Simulation summary

Ti2Ni-type Hf2Co
functional: r²SCAN
K: 141 GPa

GdMoO4 (#141)
functional: r2SCAN+U
K: 130 GPa